First-principles data

## rhombohedral MgLaAu₄Zn₂ [R-3m], (10-10) surface plane, slab thickness = 6.4 Å
vdW-DF-cx results
electronic DOS in a window of about ±0.2 eV centered on the Fermi energy: 0.471 states/eV per atom